We ran r2SCAN+U on NaCo2(SeO4)2(OH)2 (P-1, triclinic) and found that its unit-cell volume (17 atoms) is 190.9 Å³. When Ba$_{2}$CuP (P6$_{3}$/mmc) is calculated with r2SCAN+rVV10, the unit cell volume (16 atoms) is 585.8 Å³. We ran PBEsol on ZrC (zirconium carbide) (P6$_{3}$mc) and found that its volume of the conventional unit cell (8 atoms) is 117.0 Å³. When ordered Mg$_{0.25}$Cd$_{0.5}$Hg$_{0.25}$S (I$\bar{4}$2m) is calculated with MACE-MPA-0 (machine-learned potential), the volume of the unit cell is 410.1 Å³, the number of atoms in the cell is 16 and the volume per atom is 25.63 Å³. When PdCu6Ge (P-6m2) is calculated with SevenNet-l3i5 (machine-learned potential), the unit cell volume is 102.7 Å³, the number of atoms in the cell is 8 and the volume per atom is 12.84 Å³. When Pb$_{2}$GeTe$_{3}$ (P3m1) is calculated with PBEsol, the conventional cell volume (Z = 2) is 370.4 Å³. When Fe2CuGe2 (Pmma) is calculated with r²SCAN, the unit cell volume (10 atoms) is 135.1 Å³ and the volume per atom is 13.51 Å³. When SnSi$_{6}$Ge$_{7}$ (R3m) is calculated with GFN1-xTB (tight binding), the volume of the unit cell (hexagonal axes) is 997.7 Å³ and the number of formula units Z is 3. We ran PBEsol on Au$_{4}$Ag$_{5}$ (I4/mmm) and found that its unit cell volume (18 atoms) is 301.7 Å³. We ran r²SCAN on Sc$_{4}$PdSnO (Cmcm) and found that its conventional cell volume (28 atoms) is 535.9 Å³. We ran r²SCAN on PbSnO$_{3}$ (lead metastannate) (Imma) and found that its volume of the conventional unit cell (20 atoms) is 270.2 Å³. When Cs$_{4}$Br$_{3}$Cl (Im$\bar{3}$m) is calculated with r2SCAN+D4, the unit cell volume is 619.5 Å³, the number of formula units Z is 2 and the volume per atom is 38.72 Å³.